According to HSE06 hybrid DFT, BaHo2NiO5 (Immm) (remark: 4f levels left out) has a theoretical band gap of 3.62 eV.

At the HSE06 hybrid DFT level, Y3O3ICl2 (C2/m, #12) shows a theoretical band gap of 4.59 eV.

Measurements on TeO2 (α, P41212) find an optical gap of 3.75 eV. At the HSE06 hybrid DFT level, gamma-TeO2 (P212121) shows a theoretical band gap of 4.24 eV.

At the GLLB-SC level, BaHI (P4/nmm, #129) shows a theoretical band gap of 4.71 eV.